Computed values

AuMnNi2 in I4/mmm, tetragonal by r²SCAN with spin–orbit coupling => spin magnetisation 1.08 T
RhPd2Cu in P4/mmm by r²SCAN with spin–orbit coupling => spin magnetisation 0.40 T
GaMn3V4 in Pmmm, orthorhombic by r²SCAN with spin–orbit coupling => spin magnetisation 0.11 T
NbNi5Pt2 in Pbam, orthorhombic by r²SCAN with spin–orbit coupling => spin magnetisation 0.25 T
CoGa5Rh4 in P4/mmm, tetragonal by r²SCAN with spin–orbit coupling => spin magnetisation 0.10 T
Co3Ni in P63/mmc by r²SCAN with spin–orbit coupling => spin magnetisation 1.67 T
NiPdRhZr in Pmmm, orthorhombic by r²SCAN with spin–orbit coupling => spin magnetisation 0.11 T
F6NaRb2V in R-3m, rhombohedral by r²SCAN with spin–orbit coupling => spin magnetisation 0.15 T
AuCo2Ti3 in P4/mmm, tetragonal by r²SCAN with spin–orbit coupling => spin magnetisation 0.34 T
Fe2NbPd in P4/mmm, tetragonal by r²SCAN with spin–orbit coupling => spin magnetisation 0.60 T
V2FePt2 in C2/m by r²SCAN with spin–orbit coupling => spin magnetisation 0.08 T
CoNi3Ti4 in Pmma, orthorhombic by r²SCAN with spin–orbit coupling => spin magnetisation 0.14 T
Mn2FeAl3 in P4/mmm by r²SCAN with spin–orbit coupling => spin magnetisation 0.43 T